formula	symmetry	case	theory	Sommerfeld coefficient γ [mJ/(mol K²)]	experiment
cubic In4Co4BiSb3	#215	+2% uniaxial strain along [110]	PBEsol+DMFT	15.94	-
orthorhombic FeB	#63	-	PBEsol+DMFT	29.08	FeB (Pnma): Sommerfeld coefficient = 10.33 mJ/(mol K²)